Simulation summary

| Compound | Space group | Case | Theory | Result |
|---|---|---|---|---|
| CsRbTlAsTe3 | P2_13 | temperature: 300 | r2SCAN+rVV10 | lattice thermal conductivity in its best direction at 300 K by the Boltzmann equation in r2SCAN 0.22 W/(m K); mean lattice thermal conductivity with one isotope of each element at 300 K by the Boltzmann equation in r2SCAN 0.22 W/(m K); share of the heat-carrying phonons' scattering that is by four-phonon collisions at 300 K by the Boltzmann equation in r2SCAN 10.5 %; free path beyond which half of the heat is carried at 300 K by the Boltzmann equation in r2SCAN 6.9 nm; lattice thermal conductivity along a at 300 K by the Boltzmann equation in r2SCAN 0.22 W/(m K); lattice thermal conductivity along b at 300 K by the Boltzmann equation in r2SCAN 0.22 W/(m K) |
| K6NaGeVO8 | P2_1 | - | DFT-r2SCAN | lattice thermal conductivity in its best direction at 300 K by the Boltzmann equation in r2SCAN 0.85 W/(m K) |
| K5AlO4 | Pbca | temperature: 300 | DFT-r2SCAN | lattice thermal conductivity in its best direction at 300 K by the Boltzmann equation in r2SCAN 0.93 W/(m K); mean lattice thermal conductivity with one isotope of each element at 300 K by the Boltzmann equation in r2SCAN 0.89 W/(m K); share of the heat-carrying phonons' scattering that is by four-phonon collisions at 300 K by the Boltzmann equation in r2SCAN 12.3 %; free path beyond which half of the heat is carried at 300 K by the Boltzmann equation in r2SCAN 13.2 nm; lattice thermal conductivity along a at 300 K by the Boltzmann equation in r2SCAN 0.86 W/(m K); lattice thermal conductivity along b at 300 K by the Boltzmann equation in r2SCAN 0.93 W/(m K) |
| SrCd2ZnSe4 | I-4 | - | r2SCAN+rVV10 | lattice thermal conductivity in its best direction at 300 K by the Boltzmann equation in r2SCAN 0.93 W/(m K) |
| Cs3GeTe3 | C2/c | - | DFT-r2SCAN | lattice thermal conductivity in its best direction at 300 K by the Boltzmann equation in r2SCAN 0.30 W/(m K) |
| dysprosium(III) oxide | R-3c | temperature: 300 | DFT-r2SCAN | lattice thermal conductivity in its best direction at 300 K by the Boltzmann equation in r2SCAN 13.22 W/(m K); mean lattice thermal conductivity with one isotope of each element at 300 K by the Boltzmann equation in r2SCAN 12.75 W/(m K); share of the heat-carrying phonons' scattering that is by four-phonon collisions at 300 K by the Boltzmann equation in r2SCAN 4.0 %; free path beyond which half of the heat is carried at 300 K by the Boltzmann equation in r2SCAN 118.5 nm; lattice thermal conductivity along a at 300 K by the Boltzmann equation in r2SCAN 13.22 W/(m K); lattice thermal conductivity along b at 300 K by the Boltzmann equation in r2SCAN 13.22 W/(m K) |
| KHf2Pt2BiSb2 | P3m1 | temperature: 300 | DFT-r2SCAN | lattice thermal conductivity in its best direction at 300 K by the Boltzmann equation in r2SCAN 3.33 W/(m K); mean lattice thermal conductivity with one isotope of each element at 300 K by the Boltzmann equation in r2SCAN 2.43 W/(m K); share of the heat-carrying phonons' scattering that is by four-phonon collisions at 300 K by the Boltzmann equation in r2SCAN 4.0 %; free path beyond which half of the heat is carried at 300 K by the Boltzmann equation in r2SCAN 22.8 nm; lattice thermal conductivity along a at 300 K by the Boltzmann equation in r2SCAN 3.33 W/(m K); lattice thermal conductivity along b at 300 K by the Boltzmann equation in r2SCAN 3.33 W/(m K) |
| Sc10O6Se9 | C2/m | temperature: 300 | r2SCAN+rVV10 | lattice thermal conductivity in its best direction at 300 K by the Boltzmann equation in r2SCAN 4.87 W/(m K); mean lattice thermal conductivity with one isotope of each element at 300 K by the Boltzmann equation in r2SCAN 4.69 W/(m K); share of the heat-carrying phonons' scattering that is by four-phonon collisions at 300 K by the Boltzmann equation in r2SCAN 3.8 %; free path beyond which half of the heat is carried at 300 K by the Boltzmann equation in r2SCAN 50.4 nm; lattice thermal conductivity along a at 300 K by the Boltzmann equation in r2SCAN 4.72 W/(m K); lattice thermal conductivity along b at 300 K by the Boltzmann equation in r2SCAN 4.40 W/(m K) |
| SiSeS | P2_1/c | - | r2SCAN+rVV10 | lattice thermal conductivity in its best direction at 300 K by the Boltzmann equation in r2SCAN 6.04 W/(m K) |
| ordered CuTe0.5Se1.5 | Cc | - | r2SCAN+rVV10 | lattice thermal conductivity in its best direction at 300 K by the Boltzmann equation in r2SCAN 1.15 W/(m K) |
| Mg2Si2As3P | C2 | - | DFT-r2SCAN | lattice thermal conductivity in its best direction at 300 K by the Boltzmann equation in r2SCAN 18.30 W/(m K); rise in the lattice thermal conductivity in r2SCAN at 300 K with one isotope of each element 1.0 % |